| Crystal | Symmetry | Functional | Remark | Result |
|---|---|---|---|---|
| ordered ZnS0.5Se0.5 | Cm, No. 8 | HSE06 | - | density 4.660 g/cm³; mean distance to the nearest neighbour 2.383 Å; lattice constant a 14.57 Å; lattice constant b 3.930 Å; lattice constant c 6.806 Å; β of the conventional cell 117.8 ° |
| Hf2N2Se | Immm, No. 71 | HSE06 | - | density 8.923 g/cm³; mean distance to the nearest neighbour 2.243 Å; lattice constant a 3.559 Å; lattice constant b 4.095 Å; lattice constant c 11.85 Å; mean distance from the Se site to its 4 nearest neighbours 2.759 Å |
| CsRb3Mg4Bi4 | I4mm, No. 107 | HSE06 | - | density 4.965 g/cm³; mean distance to the nearest neighbour 3.267 Å; lattice constant a 7.054 Å; lattice constant c 17.78 Å; mean distance from Cs to its 13 nearest neighbours 4.094 Å; mean distance from Rb to its 13 nearest neighbours 4.071 Å |
| AlHfNbO6 | P-31c, No. 163 | r²SCAN | - | density 6.714 g/cm³; mean distance to the nearest neighbour 1.992 Å; lattice constant a 5.136 Å; lattice constant c 8.539 Å; mean distance from the Al site to its 6 nearest neighbours 1.980 Å |
| glassy silver-tellurium-selenium (5 at.% Ag, 40 at.% Te and 55 at.% Se) | - | r2SCAN+rVV10 | a learned potential made the glass | density 5.318 g/cm³; Young's modulus 19.6 GPa; mean coordination 2.47; mean bond length 2.630 Å; formation energy 0.0893 eV/atom |
| InTaO | P4mm | r²SCAN | - | density 9.94 g/cm³; cohesive energy 5.81 eV/atom; states at Fermi level 0.33 per eV per atom |
| Nb3SI3Br4 | P3m1, No. 156 | rev-vdW-DF2 | - | density 5.51 g/cm³; energy above competing phases 12 meV/atom |
| melt-quenched amorphous cobalt-iron-tantalum-boron (45 at.% Co, 29 at.% Fe, 5 at.% Ta and 21 at.% B) | - | r²SCAN | a learned potential made the glass | density 8.68 g/cm³ |
| HfMn7Co16Si8 | Fm-3m, No. 225 | r²SCAN | - | density 8.05 g/cm³; energy above competing phases 20 meV/atom; cohesive energy 4.93 eV/atom; states at Fermi level 0.21 per eV per atom |
| Mg2ZrCr | P2_1/m, No. 11 | r²SCAN | - | density 3.84 g/cm³; energy above competing phases 98 meV/atom; cohesive energy 3.06 eV/atom; states at Fermi level 0.46 per eV per atom |
| V5Mo4Al | P4/mmm, No. 123 | r²SCAN | - | density 7.69 g/cm³ |
| glassy B27.6Ca15.5O56.9 | - | r2SCAN+rVV10 | a learned potential made the glass | density 2.596 g/cm³; Young's modulus 57.985 GPa; mean coordination of the cations 4.408; mean bond length 1.932 Å; formation energy -2.881 eV/atom |